Calculated properties

r2SCAN+rVV10 gives Rb₃Sc₂US₆ (rubidium scandium uranium sulfide) (space group C2/m) a magnetic moment of 0.2 Bohr magnetons per atom.

r2SCAN+U predicts that Al2MoF9 (space group P-3m1) has an energy above the convex hull of 32 meV atom⁻¹ and a D_calc of 3.32 g/cm^3.

r2SCAN+rVV10 gives Cs₂Hg₃I₈·H₂O (space group Cm) a bulk modulus B of 12 GPa.

r2SCAN meta-GGA gives Rh2FeSi (space group I4/mmm) a ⟨ε_2^inter⟩ (800–2500 nm) of 16.

r2SCAN meta-GGA gives the 119Sn Mössbauer parameters of Pt-Sn compound Pt₅Sn (space group C2/m) a tin isomer shift referenced to SnO₂ or CaSnO₃ of 1.15 mm/s, a Mössbauer quadrupole splitting of tin of 0.30 mm/s, a principal component of the electric field gradient at the tin site of -3.39 ×10²¹ V/m² and an EFG asymmetry parameter η at the Sn site of 0.70.

r2SCAN+U gives Ni₂ScSbO₆ (space group R3) an rms atomic displacement of nickel per Cartesian direction at 298 K of 0.064 Å, an rms atomic displacement of scandium per Cartesian direction at 298 K of 0.062 Å, an rms atomic displacement of antimony per Cartesian direction at 298 K of 0.051 Å and an rms atomic displacement of oxygen per Cartesian direction at 298 K of 0.070 Å.

HSE06 + SOC gives holes in the valence band of Ba₃Si₄P₆ (space group P2₁/m) a S at carrier concentration 1e+18 cm⁻³ and T = 300 K of 408 μV/K, a S at carrier concentration 1e+19 cm⁻³ and T = 300 K of 219 μV/K, a S at carrier concentration 1e+20 cm⁻³ and T = 300 K of 93 μV/K and a S at carrier concentration 1e+21 cm⁻³ and T = 300 K of 39 μV/K.

r2SCAN+U predicts that LaNiB₃O₇ (space group Cmme) has a root-mean-square displacement of boron atoms along a at 298 K of 0.060 Å, a root-mean-square displacement of boron atoms along b at 298 K of 0.058 Å, a u_rms,∥c(B, 298 K) of 0.058 Å, a root-mean-square displacement of oxygen atoms along a at 298 K of 0.068 Å, a root-mean-square displacement of oxygen atoms along b at 298 K of 0.061 Å and a u_rms,∥c(O, 298 K) of 0.060 Å.